- Pb2Zn2SeTe3 (space group P-4m2, #115): MACE-MPA-0 (machine-learned potential) cell volume 288.0 Å³, number of formula units Z 1
- BaSi7P10 (space group P1, #1): DFT (r2SCAN) cell volume 372.2 Å³, number of atoms in the cell 18
- ordered ZnGe0.5Si0.5As2 (space group I-4, #82): DFT (PBEsol) cell volume 349.1 Å³, number of atoms in the cell 16
- cadmium indium telluride (space group P1, #1): DFT (PBE) cell volume (Z = 2) 521.0 Å³
- Mg2CuScS4 (space group Fmm2, #42): PET-OMAD-S (machine-learned potential) cell volume 685.6 Å³, number of atoms in the cell 32
- Mg2CoB2 (space group Pbam, #55): DFT (r2SCAN) cell volume (Z = 2) 114.8 Å³
- Ca2SnO4 (space group Pbam): DFT-LDA cell volume (14 atoms) 176.7 Å³
- YAu3As2 (space group C2/m, #12): DFT (PBEsol) cell volume (24 atoms) 479.8 Å³